Computed values

Formula & Method & Remark & Result \\
\hline
ML ZrS2 supported on TaS2 & r2SCAN+rVV10 & - & work per unit area to rigidly separate the interface 0.260 J/m^2; height of the monolayer above the substrate surface 3.26 Å; work function Φ of the contact 6.123 eV; ΔE_vac on adding the sheet -0.041 eV \\
ML WS2 supported on Mg(0001) & r2SCAN+rVV10 & - & work per unit area to rigidly separate the interface 0.497 J/m^2; height of the monolayer above the substrate surface 2.738 Å; work function Φ of the contact 3.958 eV; ΔE_vac on adding the sheet 0.390 eV \\
monolayer PbI2 on Pb(111) & r2SCAN+rVV10 & - & work per unit area to rigidly separate the interface 0.251 J/m^2; height of the monolayer above the substrate surface 3.62 Å; work function Φ of the contact 3.81 eV; ΔE_vac on adding the sheet 0.0443 eV \\
monolayer GeS on Ta(110) & r2SCAN+rVV10 & the sheet didn't stay whole & work per unit area to rigidly separate the interface 5.231 J/m^2; height of the monolayer above the substrate surface 2.156 Å; work function Φ of the contact 4.994 eV; ΔE_vac on adding the sheet -0.243 eV \\
ML HfSe2 supported on VN(100) & r2SCAN+rVV10 & - & work per unit area to rigidly separate the interface 0.569 J/m^2; height of the monolayer above the substrate surface 3.03 Å; work function Φ of the contact 3.80 eV; ΔE_vac on adding the sheet 1.12 eV \\
ML PtS2 supported on RuO2(110) & r2SCAN+rVV10 & - & work per unit area to rigidly separate the interface 0.395 J/m^2; height of the monolayer above the substrate surface 2.319 Å; work function Φ of the contact 5.471 eV; ΔE_vac on adding the sheet 0.157 eV \\
monolayer arsenene on Pb(111) & r2SCAN+rVV10 & - & work per unit area to rigidly separate the interface 0.389 J/m^2; height of the monolayer above the substrate surface 3.24 Å; work function Φ of the contact 3.94 eV; ΔE_vac on adding the sheet 0.283 eV \\
ML GeS supported on PdTe2 & r2SCAN+rVV10 & - & work per unit area to rigidly separate the interface 0.354 J/m^2; height of the monolayer above the substrate surface 3.15 Å; work function Φ of the contact 4.79 eV; ΔE_vac on adding the sheet -0.160 eV \\
ML SnSe2 supported on Cu(111) & r2SCAN+rVV10 & - & work per unit area to rigidly separate the interface 1.81 J/m^2; height of the monolayer above the substrate surface 2.06 Å; work function Φ of the contact 4.96 eV; ΔE_vac on adding the sheet 0.0514 eV \\
ML GaTe supported on Cd(0001) & r2SCAN+rVV10 & - & work per unit area to rigidly separate the interface 0.349 J/m^2; height of the monolayer above the substrate surface 3.47 Å; work function Φ of the contact 3.93 eV; ΔE_vac on adding the sheet -0.0919 eV \\
ML Sb2Te3 supported on Sb(0001) & r2SCAN+rVV10 & - & work per unit area to rigidly separate the interface 0.364 J/m^2; height of the monolayer above the substrate surface 2.90 Å; work function Φ of the contact 4.18 eV; ΔE_vac on adding the sheet 0.0247 eV \\
ML MoSSe (S side down) supported on NiSi2(111) & r2SCAN+rVV10 & - & work per unit area to rigidly separate the interface 0.387 J/m^2; height of the monolayer above the substrate surface 3.01 Å; work function Φ of the contact 4.56 eV; ΔE_vac on adding the sheet -0.539 eV \\
ML MoS2 supported on NiTe2 & r2SCAN+rVV10 & - & work per unit area to rigidly separate the interface 0.301 J/m^2; height of the monolayer above the substrate surface 3.46 Å; work function Φ of the contact 4.66 eV; ΔE_vac on adding the sheet 0.116 eV \\
ML arsenene supported on ZrN(100) & r2SCAN+rVV10 & the sheet didn't stay whole & work per unit area to rigidly separate the interface 1.42 J/m^2; height of the monolayer above the substrate surface 2.91 Å; work function Φ of the contact 2.21 eV; ΔE_vac on adding the sheet 1.63 eV \\
ML GeSe supported on Al(111) & r2SCAN+rVV10 & - & work per unit area to rigidly separate the interface 0.641 J/m^2; height of the monolayer above the substrate surface 2.928 Å; work function Φ of the contact 4.110 eV; ΔE_vac on adding the sheet 0.177 eV \\
monolayer GeS on Cu(100) & r2SCAN+rVV10 & - & work per unit area to rigidly separate the interface 1.240 J/m^2; height of the monolayer above the substrate surface 2.214 Å; work function Φ of the contact 4.661 eV; ΔE_vac on adding the sheet -0.380 eV \\
ML InSe supported on RhTe2 & r2SCAN+rVV10 & - & work per unit area to rigidly separate the interface 0.304 J/m^2; height of the monolayer above the substrate surface 3.254 Å; work function Φ of the contact 5.156 eV; ΔE_vac on adding the sheet -0.244 eV \\
ML PtSe2 supported on Ag(111) & r2SCAN+rVV10 & - & work per unit area to rigidly separate the interface 0.886 J/m^2; height of the monolayer above the substrate surface 2.56 Å; work function Φ of the contact 4.41 eV \\
ML WSSe (S side down) supported on Ti(10-10) & r2SCAN+rVV10 & the sheet didn't stay whole & work per unit area to rigidly separate the interface 3.786 J/m^2; height of the monolayer above the substrate surface 1.553 Å; work function Φ of the contact 3.945 eV; ΔE_vac on adding the sheet 0.373 eV \\